According to r²SCAN, RuGe2 in C2/m, No. 12 (+0.5% uniaxial strain along [100]) has a longest center-to-vertex distance in the Ge coordination polyhedron of 3.342 Å and a strain averaged over the two transverse directions of -0.124 %.